With r2SCAN, we obtain for rhombohedral Ag₆CdF₁₂ (#148) a worst-axis resistivity scaling figure of merit ρ0 × λ of 158 ×10⁻¹⁶ Ω m² and a transport spin polarisation of -100 %.